SrRhO6I (P312) was studied in HSE06, where its volume of the conventional unit cell (Z = 1) equals 125.5 Å³ and its volume per atom equals 13.94 Å³. Within PBEsol, Sr2CdSb2 (Cmc21) is found to have a volume of the conventional unit cell (Z = 4) of 651.8 Å³ and a volume per atom of 32.59 Å³. Ge2Si3 (Imm2) was studied in GFN1-xTB (tight binding), where its volume of the conventional unit cell equals 457.4 Å³ and its number of formula units Z equals 4. Zr4C2BiAs (P-6m2) was studied in r2SCAN, where its volume of the conventional unit cell (Z = 1) equals 141.1 Å³.